First-principles data

Formula; Symmetry; Method; Result
Mn2Ni; I4/mmm; r2SCAN+rVV10; "volume of the conventional unit cell 77.28 Å³; number of formula units Z 2"
fluorite-type PtIn2; -; DFT (LDA); volume of the unit cell (Z = 4) 254.5 Å³
Ta7Nb12N20; P-6m2; DFT-PBEsol; "conventional cell volume 413.8 Å³; number of formula units Z 1"
PdNiSi2; P21/m; DFT-PBE; "cell volume V 110.0 Å³; number of atoms in the cell 8; volume per atom 13.75 Å³"
LiAg2Ga; Fm-3m; DFT-PBEsol; "cell volume 243.7 Å³; number of formula units Z 4"
W3B4; Immm; r2SCAN+rVV10; "unit-cell volume 134.3 Å³; number of atoms in the cell 14"
TlCuO; Cmme; DFT-PBE; "volume of the conventional unit cell 251.3 Å³; number of formula units Z 4"
V2CrMo2; I4mm; DFT-r2SCAN; "unit-cell volume 137.4 Å³; number of atoms in the cell 10"
Sr2MgAlIn2; P1; DFT-r2SCAN; "conventional cell volume (Z = 1) 173.5 Å³; volume per atom 28.91 Å³"
Zn2ScAlSe5; R3m; optB86b-vdW; unit cell volume (hexagonal axes, 27 atoms) 640.2 Å³
Dy6Mn23; Fm-3m; DFT-r2SCAN; "unit cell volume (Z = 4) 2057 Å³; volume per atom 17.73 Å³"
YBiS3; C2/m; DFT-r2SCAN; "unit-cell volume (Z = 4) 544.0 Å³; volume per atom 27.20 Å³"
Zn4HgSeTe4; P1; DFT-r2SCAN; "unit cell volume 285.5 Å³; number of formula units Z 1; volume per atom 28.55 Å³"
C18H10Cl2N2O4; P21/c; PET-MAD-S 1.6+D3(BJ) (machine-learned potential); unit-cell volume (Z = 2) 729.2 Å³
rock salt strontia; -; DFT-PBEsol; "volume of the conventional unit cell 134.4 Å³; number of atoms in the cell 8"
CaTl2Se2O8; R-3m; DFT-r2SCAN; "unit-cell volume (hexagonal axes, Z = 3) 618.3 Å³; volume per atom 15.85 Å³"